Simulation summary

- monoclinic SrMnCl₅ [C2/c]: r2SCAN+U+rVV10 shifted to the HSE06 gap theoretical offset of the absorption onset above the band gap 0.07 eV, direct absorption onset at α = 10 μm⁻¹ 2.94 eV, direct contribution to the absorption coefficient at 589 nm 0.00 per μm, limiting efficiency of a 0.5-micrometre-thick solar cell based on the direct absorption spectrum 13.1 %